We ran r2SCAN on La3PdAu2 (Cmmm) and found that its states at the Fermi level per eV per atom of its element (La 5d) is 0.97, its states at the Fermi level per eV per atom of its element (La 4f) is 0.13, its states at the Fermi level per eV per atom of its element (Pd 4d) is 0.18 and its states at the Fermi level per eV per atom of its element (Au 5d) is 0.11. When NaBeAs (P4/nmm) is calculated with PBEsol, the lowest optical phonon at the zone centre (negative if imaginary) is 101.6 cm⁻¹, the mean electronic relative permittivity is 8.496, the mean lattice thermal conductivity at 300 K is 8.415 W/(m K), the lattice thermal conductivity across the c axis at 300 K is 10.79 W/(m K), the mean lattice thermal conductivity at 300 K with a single isotope of each element is 8.415 W/(m K) and the long-wavelength refractive index (mean over directions) is 2.915.